First-principles data

PBE+D3 gives Ba2NiWO6 (Fm-3m) a unit cell volume (Z = 4) of 525.6 Å³ and a volume per atom of 13.14 Å³.